Calculated properties

Compound  Space group  Theory  Average distance d$_{avg}$ from Ca to the 3 nearest atoms [angstrom]  Average distance d$_{avg}$ from Sr to the 3 nearest atoms [angstrom]
Sr$_{3}$CaAu$_{2}$O$_{4}$Cl$_{2}$  #6  hybrid DFT (HSE06)  2.279  2.397